First-principles data

Hg₂Cd₆S₇Se (P3m1, No. 156)
functional: WC
average electron effective mass: 0.07 mₑ

BaNiF₆ (R3̄m, No. 166), +3% biaxial strain in the (0001) plane
functional: DFT-LDA
remark: doubtful
average electron effective mass: 1.88 mₑ